First-principles data

Q: What does spin-polarised G0W0@HSE06 (with PBEsol+U's spin-orbit coupling added) give for ScTiO3 in R-3?
A: The conduction-band-edge exchange splitting ΔE_ex (G₀W₀/HSE06 + SOC) is 0.00 eV, the SOC-corrected G₀W₀ bandgap (HSE06 starting point) is 2.77 eV and the E(lowest empty d) − E_CBM (G₀W₀/HSE06 + SOC) is 0.00 eV.